| Formula | Symmetry | Functional | Result |
|---|---|---|---|
| rhombohedral NbK₂Te₃O₁₂ | R3̄m | r²SCAN | unit cell volume (hexagonal axes, 54 atoms) 817.6 Å³ |
| half-Heusler SnNiTh | - | r²SCAN | conventional cell volume 282.5 Å³; number of formula units Z 4 |
| CeCuGe | P63/mmc | GGA-PBEsol | unit cell volume (Z = 2) 117.8 Å³ |
| Co4Ge | I4/m | r²SCAN | cell volume V 452.8 Å³; number of atoms in the cell 40 |
| Nb10FeCo | I4/mmm | PET-OMat-S (machine-learned potential) | unit cell volume (Z = 2) 409.8 Å³ |
| orthorhombic SnPdPtSi | Pmc2₁ | PET-OMat-S (machine-learned potential) | unit cell volume (Z = 2) 143.5 Å³ |
| rhombohedral In₂Li₃ | R3̄m | PET-MAD-S 1.6 (machine-learned potential) | conventional cell volume (hexagonal axes, Z = 3) 284.0 Å³; volume per atom 18.93 Å³ |
| Y3Mg4 | P63/m | r²SCAN | cell volume V (Z = 2) 382.9 Å³ |